PdTiSi (Pnma, orthorhombic) | LDA | cell volume V (Z = 4): 169.4 Å³
Ni<sub>2</sub>Ti<sub>2</sub>SiGe (P-4m2, tetragonal) | PBEsol | unit-cell volume: 85.66 Å³ | number of atoms in the cell: 6
GeSnSbCl (Amm2, orthorhombic) | PET-OMAD-S (machine-learned potential) | unit cell volume: 193.2 Å³ | number of atoms in the cell: 8
NiTiHfSi<sub>2</sub> (I-4m2, tetragonal) | SevenNet-l3i5 (machine-learned potential) | volume of the unit cell: 151.2 Å³ | number of formula units Z: 2
Y<sub>2</sub>CuS<sub>3</sub> (P-3m1, trigonal) | r2SCAN | unit-cell volume (6 atoms): 118.5 Å³
WNb<sub>2</sub>SnO<sub>8</sub> (Amm2, orthorhombic) | r2SCAN | unit cell volume: 320.4 Å³ | number of formula units Z: 2
Mo<sub>3</sub>LiN<sub>2</sub>S<sub>4</sub> (Cm, monoclinic) | r2SCAN+rVV10 | volume of the conventional unit cell (Z = 2): 300.4 Å³
empressite (AgTe) | AM05 | unit-cell volume (32 atoms): 809.0 Å³ | volume per atom: 25.28 Å³
Co<sub>4</sub>Mn<sub>3</sub>Ti (Im-3m, cubic) | PET-OMat-S (machine-learned potential) | volume of the conventional unit cell (Z = 2): 192.5 Å³
face-centered cubic Au | LDA | cell volume: 66.35 Å³ | number of atoms in the cell: 4
GaZnDy (Pnma, orthorhombic) | r2SCAN | volume of the conventional unit cell (12 atoms): 235.9 Å³ | volume per atom: 19.66 Å³
AlCoAg (I4mm, tetragonal) | MACE-MPA-0 (machine-learned potential) | conventional cell volume (6 atoms): 84.30 Å³